Calculated properties

tetragonal Cl4 Cs2 Pt1 in P4/mmm by r²SCAN+rVV10 → average phonon frequency of the Cs atoms 58 cm-1, average phonon frequency of the Pt atoms 109 cm-1, average phonon frequency of the Cl atoms 183 cm-1